Simulation summary

[r2SCAN+rVV10] SrCaTe2 (R-3m): total magnetic moment = 0.00 μB/formula unit
[r2SCAN+rVV10] LaSI (Pbca): total magnetic moment = 0.00 μB/formula unit